Compound  Space group  Method  Result
La2Zn3Ga4Al  P-4m2  DFT-r2SCAN  electrons per atom (filled shells, La 5d) 2.4; band centre from the Fermi level (filled shells, La 5d) -2.41 eV; electrons per atom (filled shells, La 4f) 0.2; band centre from the Fermi level (filled shells, La 4f) -1.62 eV; electrons per atom (filled shells, Zn 3d) 9.9; band centre from the Fermi level (filled shells, Zn 3d) -7.69 eV
Ta6Zn7  R-3m  DFT-r2SCAN  electrons per atom (filled shells, Ta 5d) 4.4; band centre from the Fermi level (filled shells, Ta 5d) -1.90 eV; electrons per atom (filled shells, Zn 3d) 9.9; band centre from the Fermi level (filled shells, Zn 3d) -7.46 eV